Computed values

ScYGe2 (Pm) by DFT-r2SCAN -> cell volume V (4 atoms) 83.94 Å³, volume per atom 20.98 Å³
YFeSi2 (Cmcm) by DFT-r2SCAN -> cell volume V 268.2 Å³, number of atoms in the cell 16
Al3Ru2W3 (Pmm2) by revTPSS -> cell volume V (8 atoms) 115.4 Å³
TaBiSnBaO6 (Cm) by DFT-HSE06 -> cell volume V 326.4 Å³, number of formula units Z 2
RhIrIn6 (Cmmm) by DFT-r2SCAN -> cell volume V (32 atoms) 714.9 Å³, volume per atom 22.34 Å³
ReWB (Fmmm) by SevenNet-0 (machine-learned potential) -> cell volume V 291.7 Å³, number of atoms in the cell 24
Hf2SSe3 (P3m1) by DFT (LDA) -> cell volume V 135.5 Å³, number of formula units Z 1, volume per atom 22.59 Å³
GeZr2TiO8 (I-4) by DFT-PBEsol -> cell volume V (24 atoms) 252.4 Å³
Hf3MgS6 (R-3) by r²SCAN+rVV10 -> cell volume V (hexagonal axes) 615.3 Å³, number of formula units Z 3
In3ZnNa2 (R-3m) by DFT-r2SCAN -> cell volume V (hexagonal axes, 18 atoms) 443.7 Å³
Zn3Au2Rh (P4/mmm) by BEEF-vdW -> cell volume V 94.84 Å³, number of atoms in the cell 6, volume per atom 15.81 Å³
PtAg3Sn4 (P2/m) by DFT-PBEsol -> cell volume V (Z = 1) 173.8 Å³
C16H8Br2As2O2 (P21/c) by rVV10 (remark: doubtful: the cells may differ in a second way, such as a distortion that only some of them made, so their differences needn't come from the stated change) -> cell volume V 725.8 Å³, number of atoms in the cell 60, volume per atom 12.10 Å³
Zr3AgZn2 (P4/mmm) by PET-MAD-S 1.6 (machine-learned potential) -> cell volume V 113.4 Å³, number of formula units Z 1
AlCsAs2 (P42/mnm) by r²SCAN+rVV10 -> cell volume V (16 atoms) 470.9 Å³
MoHfSi (P-62m) by HISS -> cell volume V 146.4 Å³, number of formula units Z 3